Q: What does r2SCAN give for Zr2Li3Ga (Fmmm)?
A: The volume of the conventional unit cell is 855.5 Å³, the number of formula units Z is 8 and the volume per atom is 17.82 Å³.

Task: estimate the PET-OMAD-S (machine-learned potential) result for Sc4RhAg3 (P4/mmm).
Answer: unit cell volume (Z = 1) 147.7 Å³ and volume per atom 18.47 Å³

Task: estimate the r2SCAN+U+rVV10 result for FeNbO2F4 (C2).
Answer: volume of the conventional unit cell (160 atoms) 2104 Å³

Q: What does r2SCAN+D3(BJ)-ATM give for Sr6Zn5Al (Cmmm)?
A: The unit-cell volume is 698.0 Å³ and the number of atoms in the cell is 24.

Q: What does MACE-MPA-0+D3(BJ) (machine-learned potential) give for AgBiPI (R3m)?
A: The conventional cell volume (hexagonal axes) is 313.2 Å³ and the number of atoms in the cell is 12.

Task: estimate the PBEsol result for Cs3Rb3Bi2 (P3m1).
Answer: volume of the unit cell 420.7 Å³ and number of formula units Z 1

Q: What does HSE06 give for TiBi2Sb (Cmc21)?
A: The unit cell volume (Z = 4) is 397.3 Å³.

Q: What does PBE give for Nd3Ga3Ge2O10S3 (P-62c)?
A: The unit cell volume (Z = 2) is 664.4 Å³.

Task: estimate the PET-OMat-S (machine-learned potential) result for Ga2S2Te (I41md).
Answer: cell volume (Z = 4) 540.2 Å³

Q: What does PBEsol give for SnGe2O6 (C222)?
A: The volume of the unit cell (18 atoms) is 332.8 Å³.

Q: What does LDA give for CdZn3In2Al2As4S4 (P1)?
A: The unit cell volume is 353.3 Å³ and the number of formula units Z is 1.

Q: What does HSE06 give for neodymium oxide (R-3c)?
A: The unit cell volume (hexagonal axes, 30 atoms) is 498.9 Å³.

Task: estimate the PBEsol result for ordered Ta0.25Nb0.75Pd2 (Immm) (remark: doubtful: it relaxed to a cell whose proportions differ from the given one's by over 8%).
Answer: unit cell volume 373.5 Å³, number of atoms in the cell 24 and volume per atom 15.56 Å³

Task: estimate the r2SCAN+rVV10 result for Na3SrB5O10 (P-1).
Answer: unit cell volume (38 atoms) 434.7 Å³

Q: What does r2SCAN give for Sr2PdH6 (Fmmm)?
A: The unit-cell volume (Z = 4) is 461.5 Å³ and the volume per atom is 12.82 Å³.

Q: What does HSE06 give for CsAgC2 (P42/mmc)?
A: The cell volume V is 251.0 Å³ and the number of atoms in the cell is 8.

Task: estimate the r2SCAN result for Ba4AsS2 (Cmcm).
Answer: cell volume (28 atoms) 1038 Å³ and volume per atom 37.07 Å³

Q: What does r2SCAN+U give for NaFe4In5Mo6O32 (P1)?
A: The cell volume V is 562.6 Å³, the number of formula units Z is 1 and the volume per atom is 11.72 Å³.

Q: What does r2SCAN+rVV10 give for InAlS3 (Cmc21)?
A: The unit cell volume is 445.2 Å³ and the number of atoms in the cell is 20.

Q: What does SevenNet-0 (machine-learned potential) give for Bi2PtSnO6 (R-3)?
A: The unit cell volume (hexagonal axes) is 429.3 Å³, the number of atoms in the cell is 30 and the volume per atom is 14.31 Å³.

Q: What does MACE-MPA-0+D3(BJ) (machine-learned potential) give for B1 magnesium selenide?
A: The cell volume V is 159.1 Å³ and the number of formula units Z is 4.

Q: What does PET-OMat-S (machine-learned potential) give for Ca2Rh3Al (R-3m)?
A: The volume of the unit cell (hexagonal axes) is 327.3 Å³ and the number of formula units Z is 3.

Task: estimate the r2SCAN result for CaFe2SiP (I4mm).
Answer: cell volume (Z = 2) 145.6 Å³

Q: What does PET-MAD-S 1.6 (machine-learned potential) give for Rh3Pt4 (Immm)?
A: The volume of the conventional unit cell (Z = 2) is 205.1 Å³.

Q: What does r2SCAN+rVV10 give for FrPdTe (C2/m)?
A: The cell volume V (Z = 4) is 438.1 Å³.

Q: What does r2SCAN give for MoOs8Ir (Amm2)?
A: The volume of the conventional unit cell (20 atoms) is 283.2 Å³.

Task: estimate the r2SCAN+rVV10 result for CsErSiS4 (P212121).
Answer: cell volume V 728.6 Å³, number of formula units Z 4 and volume per atom 26.02 Å³

Q: What does TM give for KHfTe2 (R3m)?
A: The cell volume V (hexagonal axes) is 358.7 Å³ and the number of atoms in the cell is 12.

Task: estimate the MACE-MPA-0 (machine-learned potential) result for Hf4WC5 (R-3m).
Answer: unit-cell volume (hexagonal axes, Z = 3) 361.6 Å³

Task: estimate the r2SCAN result for LaPd2Si2 (I4/mmm).
Answer: unit cell volume (Z = 2) 182.8 Å³ and volume per atom 18.28 Å³

Q: What does r2SCAN give for Ag6In5Ga (Immm)?
A: The unit cell volume (24 atoms) is 477.4 Å³.

Q: What does PBEsol give for CuZnHgBS4 (I-4)?
A: The conventional cell volume (16 atoms) is 278.7 Å³.